infinite-layer SrCuO2 [P4/mmm], Ir substituting for Sr, 1 in 8 / AM05+U / density of states within about 0.4 eV of the Fermi level: 0.154 states/eV per atom
Y6P5As [C2/m, monoclinic], neutral Ar in an interstitial position, 36-site supercell / DFT-r2SCAN / density of states within about 0.4 eV of the Fermi level: 0.078 states/eV per atom
Ba3SrPt2O9 [P-3m1], Cs substituting for Ba (9-fold site), 1 in 6 / DFT-PBEsol / density of states within about 0.4 eV of the Fermi level: 0.664 states/eV per atom
titanium niobium silicide Ti2NbSi6 [C222, orthorhombic], neutral Si monovacancy (14-fold site), 36-site supercell / DFT-PBEsol / density of states within about 0.4 eV of the Fermi level: 0.428 states/eV per atom
tantalum monoxide [I-4m2, tetragonal] / r2SCAN+SOC / density of states within about 0.4 eV of the Fermi level: 0.603 states/eV per atom
intermetallic LaYCd6 [P4/mmm, tetragonal], periodic 1/1 multilayer / DFT-HSE06 / density of states within about 0.4 eV of the Fermi level: 0.302 states/eV per atom
intermetallic Sc2ZnGa [P4/mmm, tetragonal], substitutional Sn on the Ga site, substituted fraction x = 1/8 / HSE12s / density of states within about 0.4 eV of the Fermi level: 0.470 states/eV per atom
intermetallic MnGa2 [P6/mmm, hexagonal] / rev-vdW-DF2 / density of states within about 0.4 eV of the Fermi level: 0.678 states/eV per atom / largest spin moment on one atom: 3.371 μB
2H-niobium disulfide, substitutional Re on the Nb site, 25% Re-doped / DFT-r2SCAN / density of states within about 0.4 eV of the Fermi level: 0.614 states/eV per atom
zirconium tantalum germanide Zr4TaGe3 [I4/mcm, tetragonal] / DFT-r2SCAN / density of states within about 0.4 eV of the Fermi level: 0.599 states/eV per atom
intermetallic Pd3Pt3Ag2 [C2/m, monoclinic] / DFT-r2SCAN / density of states within about 0.4 eV of the Fermi level: 0.901 states/eV per atom / highest zone-centre vibration of the computed cell: 219.5 cm⁻¹
titanium germanide Ti5Ge3 [P6_3/mcm, hexagonal], substitutional W on the Ti site (8-fold site), substituted fraction x = 1/20 / AM05 / density of states within about 0.4 eV of the Fermi level: 0.759 states/eV per atom
RhPd12Ag3 [P4/mmm], neutral Ag vacancy (site 1 of 2), 32-atom cell / DFT-r2SCAN (remark: doubtful) / density of states within about 0.4 eV of the Fermi level: 1.014 states/eV per atom / net spin moment of the cell: 9.723 μB
intermetallic NbVMo6 [P4/mmm, tetragonal], substitutional Ta on the Nb site, substituted fraction x = 1/4 / r2SCAN+SOC / density of states within about 0.4 eV of the Fermi level: 0.511 states/eV per atom
intermetallic ZrIrPt2 [P4/mmm, tetragonal], neutral Pt monovacancy, 32-site supercell / DFT-HSE06 / density of states within about 0.4 eV of the Fermi level: 0.420 states/eV per atom
FePtNi10 [C2/m] / optB86b-vdW / density of states within about 0.4 eV of the Fermi level: 1.315 states/eV per atom / spin polarisation near the Fermi level: -56.74 % / largest spin moment on one atom: 2.894 μB
strontium iridium tin antimonide Sr2Ir4SnSb3 [C222, orthorhombic], substitutional Cd on the Sb site (5-fold site), substituted fraction x = 1/9 / DFT-r2SCAN / density of states within about 0.4 eV of the Fermi level: 0.501 states/eV per atom
chromium titanium oxide Cr2Ti3O8 [C2/m, monoclinic], keeping the Cu2Ti3O8 lattice / DFT-r2SCAN / density of states within about 0.4 eV of the Fermi level: 0.199 states/eV per atom / spin polarisation near the Fermi level: 61.69 % / largest spin moment on one atom: 3.428 μB
CoCu5 [P2/m] / r2SCAN+rVV10 / density of states within about 0.4 eV of the Fermi level: 0.383 states/eV per atom / spin polarisation near the Fermi level: -21.75 % / largest spin moment on one atom: 1.855 μB
BaTeSe [Imm2, orthorhombic], neutral Se-on-Te antisite (4-fold site), 36-site supercell / HSEsol / density of states within about 0.4 eV of the Fermi level: 0.148 states/eV per atom
YRh4Ga2Al [R-3m], neutral Al-on-Rh antisite (14-fold site), 32-atom cell / DFT-r2SCAN / density of states within about 0.4 eV of the Fermi level: 0.393 states/eV per atom
intermetallic W3Rh5 [Amm2, orthorhombic], neutral Rh-on-W antisite (site 3 of 3), 32-site supercell / DFT-HSE06 / density of states within about 0.4 eV of the Fermi level: 0.562 states/eV per atom
La3Pt4Zn4 [C2/m], neutral La-on-Pt antisite (next to 2 Zn), 33-atom cell / DFT-r2SCAN / density of states within about 0.4 eV of the Fermi level: 0.550 states/eV per atom
intermetallic SrCa8Pd6 [R-3, rhombohedral] / DFT-r2SCAN / density of states within about 0.4 eV of the Fermi level: 0.433 states/eV per atom
Hf2CrIn [P4/mmm] / DFT-r2SCAN / density of states within about 0.4 eV of the Fermi level: 0.635 states/eV per atom
NiAs-type SnPt [P6_3/mmc, hexagonal] / r2SCAN+SOC / density of states within about 0.4 eV of the Fermi level: 0.367 states/eV per atom
calcium silicide CaSi3 [I4/mmm, tetragonal], substitutional As on the Si site (site 2 of 2), substituted fraction x = 1/48 / GAM / density of states within about 0.4 eV of the Fermi level: 0.335 states/eV per atom
magnesium copper tin sulfide MgCuSnS4 [Imma, orthorhombic], substitutional Sb on the Mg site, substituted fraction x = 1/4 / DFT-PBEsol / density of states within about 0.4 eV of the Fermi level: 0.404 states/eV per atom
In2BSb3 [I-4m2], Se substituting for Sb (next to 2 B), 1 in 15 / DFT-HSE06 (remark: doubtful: a missing or small moment may come from starting with too little spin, or none) / density of states within about 0.4 eV of the Fermi level: 0.120 states/eV per atom
intermetallic Nb5Pd [P4/mmm, tetragonal] / AM05 / density of states within about 0.4 eV of the Fermi level: 1.051 states/eV per atom
intermetallic WRu2 [I4_1/amd, tetragonal] / rev-vdW-DF2 / density of states within about 0.4 eV of the Fermi level: 0.818 states/eV per atom
intermetallic CaIrSn [P31m, trigonal] / AM05 / density of states within about 0.4 eV of the Fermi level: 0.495 states/eV per atom